At the PBEsol+DMFT level, BaFeLaMg₂ (space group P4/mmm, No. 123) (Pmmm-type ordering) shows a γel of 13.345 mJ/(mol K²).